We ran PET-MAD-S 1.6 (machine-learned potential) on HfN₄TiZr₂ (F222, no. 22) and found that its volume of the conventional unit cell is 366.6 Å³, its number of atoms in the cell is 32 and its volume per atom is 11.46 Å³.
When Na₂PdSe₂ (Immm, no. 71) is calculated with r2SCAN, the volume of the conventional unit cell is 222.9 Å³ and the number of atoms in the cell is 10.
When Co₃Mo₄NiRh₈ (Cm, no. 8) is calculated with r2SCAN, the cell volume V is 427.7 Å³ and the number of formula units Z is 2.
When Mo₂N₃TiZr₆ (C2/m, no. 12) is calculated with N12, the conventional cell volume (24 atoms) is 391.7 Å³.
We ran HSE06+D3(BJ) on Pt₃Se₈Ta (C2/m, no. 12) and found that its unit cell volume is 488.1 Å³ and its number of formula units Z is 2.
We ran r2SCAN on Ti2NbPd (Fm-3m) and found that its unit cell volume (16 atoms) is 255.8 Å³.
When Ca2MgAsClI2 (Pm) is calculated with HSE06, the cell volume V (7 atoms) is 262.4 Å³.
When Hf3Cu4Si2 (P-62m) is calculated with PBEsol, the volume of the unit cell is 132.5 Å³, the number of atoms in the cell is 9 and the volume per atom is 14.72 Å³.
We ran r2SCAN+rVV10 on Ba₂Se₄V (P2₁/m, no. 11) and found that its volume of the conventional unit cell is 421.1 Å³ and its number of formula units Z is 2.
When Ge₃Si₅Ti₄ (Cm, no. 8) is calculated with r2SCAN, the unit cell volume is 357.3 Å³ and the number of formula units Z is 2.
When NaAl5Ti2O12 (Pbam) is calculated with HSE06, the unit cell volume (40 atoms) is 404.8 Å³.
We ran PBEsol on Ba₃SSe₂ (P3̄m1, no. 164) and found that its cell volume V (6 atoms) is 203.7 Å³.
When Ag₄Ga₃In (Imm2, no. 44) is calculated with r2SCAN, the conventional cell volume is 298.9 Å³ and the number of formula units Z is 2.
When Re₂SSe₇W₂ (Pm, no. 6) is calculated with r2SCAN+D3(BJ), the unit-cell volume is 240.8 Å³ and the number of formula units Z is 1.
We ran r2SCAN on pyrochlore Ir₂O₇Y₂ and found that its unit cell volume is 1050 Å³ and its number of atoms in the cell is 88.
When Al₅Co₂Pt₃ (Cmmm, no. 65) is calculated with PET-OMat-S (machine-learned potential), the volume of the unit cell (Z = 2) is 272.2 Å³ and the volume per atom is 13.61 Å³.